Computed values

r²SCAN+rVV10 with HSE06 band edges run on Au(SeO3)Cl [P-1], cobalt at the gold position, 2i site at (0.0, 0.58, 0.19) finished: ZPL position for electron capture by a center of charge +1 = 2.19 eV, relaxation energy for electron capture in charge state +1 = 0.28 eV, average phonon energy ⟨ħω⟩ for electron trapping at a defect of charge +1 = 66 meV, lower limit on the Huang–Rhys factor for electron capture by a center of charge +1 = 4.2, classical electron capture barrier ΔEb (initial charge +1) = 3.27 eV, emission peak energy for radiative electron capture in charge state +1 = 1.91 eV
r²SCAN run on MgPtIn [F-43m] finished: ΔEf = -0.68 eV/atom